Simulation summary

compound	space group	method	result
HfTi2N2	Immm	HSE06	volume of the unit cell 122.0 Å³; number of atoms in the cell 10
Sr2LaTaO6	R-3	SevenNet-l3i5 (machine-learned potential)	cell volume V (hexagonal axes, Z = 3) 467.6 Å³
trigonal OsTeBr	P-3m1, no. 164	r2SCAN	cell volume (Z = 2) 157.8 Å³; volume per atom 26.30 Å³
tetragonal TiPtHg	P4/nmm, no. 129	r²SCAN+SOC	unit-cell volume (6 atoms) 105.5 Å³; volume per atom 17.59 Å³
Be2BiI	P3m1	PBEsol	cell volume 101.9 Å³; number of formula units Z 1; volume per atom 25.49 Å³
orthorhombic AgAsF4	Cmmm, no. 65	PET-MAD-S 1.6 (machine-learned potential)	unit-cell volume 190.9 Å³; number of formula units Z 2; volume per atom 15.91 Å³
orthorhombic Cd5S2Te3	Imm2, no. 44	HSE06	volume of the unit cell 620.1 Å³; number of formula units Z 2
orthorhombic Tl2MnCrF7	Imma, no. 74	PBE+U	cell volume 736.1 Å³; number of atoms in the cell 44
CaSnS2	R-3m	PBE	unit cell volume (hexagonal axes, 12 atoms) 293.9 Å³
rock-salt boron phosphide	-	PBEsol+D3(BJ)	unit cell volume 76.94 Å³; number of formula units Z 4
cubic Li3Au	Fm-3m, no. 225	revPBE+D3(BJ)	unit cell volume 214.7 Å³; number of atoms in the cell 16; volume per atom 13.42 Å³
orthorhombic Ag2ZrSiO5	Pnna, no. 52	r2SCAN	conventional cell volume (Z = 4) 461.5 Å³